r2SCAN predicts that PdAuF₆ in P2₁/c, #14 has a T_N of 14 K, a mean-field ordering temperature of 27 K, a Weiss temperature of 17 K, a magnon energy bandwidth of 32 meV, a maximum spin-wave velocity of 5.0 km s⁻¹ and a slowest spin-wave velocity v_sw of 1.2 km s⁻¹.